Compound  Method  Conventional cell volume (24 atoms) [Å³]  Volume per atom [Å³]
C54 TiSi2  r2SCAN meta-GGA  335.0  13.96